Computed values

Within r2SCAN+rVV10, I-4 Ni3P(100) on C2/c Li3TaO4(001), fit 2 is found to have a shortest nearest-neighbour distance across the interface of 1.89 Å and an interfacial dipole shift of 0.998 eV.
Within r2SCAN+rVV10, F-43m ZnS(100) on F-43m AlP(100), fit 2 is found to have a smallest atom-to-atom distance between the two slabs of 2.31 Å.
Pm-3m ZrRh3(110) on I-42d CuInS2(110) was studied in r2SCAN+rVV10, where its shortest nearest-neighbour distance across the interface equals 2.25 Å and its interfacial dipole shift equals -0.283 eV.
P63/mmc Re(10-10) on P-3m1 Er2O2Se(01-11), fit 3 was studied in r2SCAN+rVV10, where its shortest nearest-neighbour distance across the interface equals 2.06 Å and its interfacial dipole shift equals 1.21 eV.
Within r2SCAN+rVV10, cubic YPt₃(110) on monoclinic InGa₃N₄(010) [wurtzite (11-20)] is found to have a shortest nearest-neighbour distance across the interface of 2.03 Å and an interfacial dipole shift of 0.25 eV.
Within r2SCAN+rVV10, Pm-3m RuAl(110) on Fd-3m Mg2GeO4(110) is found to have a shortest nearest-neighbour distance across the interface of 2.04 Å and an interfacial dipole shift of -0.153 eV.
Within r2SCAN+rVV10, eulytine-type Bi₄Ge₃O₁₂(110) on orthorhombic Y₃GaO₆(110) is found to have a shortest nearest-neighbour distance across the interface of 2.19 Å.
Within r2SCAN+rVV10, hexagonal MnBi(101̄0) on monoclinic As₂Se₃(010) is found to have a shortest nearest-neighbour distance across the interface of 2.38 Å and an interfacial dipole shift of -0.63 eV.
hexagonal La(0001) on wurtzite-derived Mg₂PN₃(100) was studied in r2SCAN+rVV10, where its shortest nearest-neighbour distance across the interface equals 2.47 Å and its interfacial dipole shift equals 1.48 eV.
Within r2SCAN+rVV10, 3C-Ag(100) on tetragonal PrOBr(001) is found to have a shortest nearest-neighbour distance across the interface of 3.19 Å and an interfacial dipole shift of 0.491 eV.
orthorhombic CaNb₂O₄(100) on tetragonal AlGaAs₂(100) [zincblende (110)] was studied in r2SCAN+rVV10, where its shortest nearest-neighbour distance across the interface equals 2.62 Å.
P6/mmm TaB2(10-11) on P31c Ge3N4(10-10) was studied in r2SCAN+rVV10, where its shortest nearest-neighbour distance across the interface equals 1.97 Å and its interfacial dipole shift equals -0.0395 eV.